| crystal | symmetry | functional | result |
|---|---|---|---|
| LaBiO3 | No. 161 | SevenNet-l3i5+D3(BJ) (machine-learned potential) | unit cell volume (hexagonal axes, 30 atoms) 507.0 Å³; volume per atom 16.90 Å³ |
| CaBi2ZrS6 | P2/c | DFT-r2SCAN | unit cell volume (20 atoms) 550.2 Å³ |
| NbC6 | R-3m | DFT-r2SCAN | conventional cell volume (hexagonal axes, Z = 3) 187.5 Å³ |
| Na5Hg2 | C2/c | DFT-r2SCAN | unit cell volume 830.2 Å³; number of formula units Z 4; volume per atom 29.65 Å³ |
| chalcopyrite copper aluminum ditelluride | - | PET-OMAD-S (machine-learned potential) | volume of the conventional unit cell (Z = 4) 431.6 Å³; volume per atom 26.97 Å³ |
| GaTeCl | No. 58 | HSE06+D3 | unit cell volume (12 atoms) 333.1 Å³; volume per atom 27.76 Å³ |
| BaCoNiAs2 | I-4m2 | DFT-PBE | unit cell volume 202.2 Å³; number of atoms in the cell 10; volume per atom 20.22 Å³ |
| Be2GeON2 | No. 4 | DFT-r2SCAN | unit cell volume 614.9 Å³; number of formula units Z 12 |
| AlGaAs2 | No. 156 | DFT (LDA) | cell volume 89.06 Å³; number of formula units Z 1 |
| copper aluminate spinel | - | PET-OMat-S (machine-learned potential) | cell volume V (Z = 8) 542.9 Å³; volume per atom 9.694 Å³ |
| Cu24Ge7Se | Imm2 | DFT-r2SCAN | cell volume V 801.3 Å³; number of atoms in the cell 64 |
| HgTeO3 | Aem2 | r2SCAN+rVV10 | unit cell volume 293.8 Å³; number of atoms in the cell 20 |
| CaY2S4 | No. 62 | DFT-HSE06 | cell volume (Z = 4) 663.0 Å³; volume per atom 23.68 Å³ |
| L10 NiPt | P4/mmm | PET-OMat-S (machine-learned potential) | volume of the unit cell 26.63 Å³; number of atoms in the cell 2 |
| BiSbSe2Te | No. 160 | SevenNet-0+D3(BJ) (machine-learned potential) | cell volume V (hexagonal axes) 433.4 Å³; number of atoms in the cell 15 |
| NiZnF4 | I-4 | PET-OMat-S (machine-learned potential) | unit-cell volume (12 atoms) 232.2 Å³ |
| TiOBrF | No. 63 | r2SCAN+rVV10 | cell volume V 288.5 Å³; number of atoms in the cell 16 |
| RaAs2O6 | No. 162 | DFT-r2SCAN | unit cell volume 126.6 Å³; number of formula units Z 1 |
| Tl2NiV3O8 | No. 166 | PBE+U | cell volume (hexagonal axes) 541.0 Å³; number of formula units Z 3 |
| BeCd2S3 | Cmc21 | DFT-r2SCAN | unit cell volume 503.8 Å³; number of atoms in the cell 24; volume per atom 20.99 Å³ |
| CCl3F | No. 62 | PBEsol+D3(BJ) | cell volume V 410.0 Å³; number of formula units Z 4 |
| NiW4Mo3S14 | No. 146 | r2SCAN+rVV10 | unit cell volume (hexagonal axes, Z = 3) 1157 Å³; volume per atom 17.53 Å³ |
| Co3In2S2 | R-3m | SevenNet-0 (machine-learned potential) | conventional cell volume (hexagonal axes) 335.7 Å³; number of formula units Z 3; volume per atom 15.98 Å³ |
| Cs2RuBr2Cl4 | I4/mmm | DFT-PBEsol | cell volume 541.0 Å³; number of atoms in the cell 18; volume per atom 30.06 Å³ |
| Ta3VN6 | Cmm2 | DFT-r2SCAN | unit cell volume 198.0 Å³; number of atoms in the cell 20; volume per atom 9.900 Å³ |
| Pb4Cd2S3Se3 | C2/m | PET-OMat-S (machine-learned potential) | unit cell volume 634.2 Å³; number of formula units Z 2; volume per atom 26.42 Å³ |
| Li13Sn2 | No. 164 | DFT-PBE | cell volume (15 atoms) 279.1 Å³ |
| AgCu2S2O10 | No. 12 | DFT-r2SCAN | volume of the unit cell 359.9 Å³; number of formula units Z 2 |
| Y2SnTe4 | No. 8 | DFT-PBEsol | volume of the conventional unit cell 467.6 Å³; number of formula units Z 2; volume per atom 33.40 Å³ |
| MgTaPdAu | No. 99 | DFT-PBEsol | volume of the unit cell (Z = 1) 65.26 Å³ |
| RbMgP | No. 194 | r2SCAN+rVV10 | cell volume 176.5 Å³; number of formula units Z 2 |
| C16H4Cl4N4 | No. 2 | r2SCAN+D3(BJ)-ATM | unit cell volume 354.9 Å³; number of formula units Z 1; volume per atom 12.68 Å³ |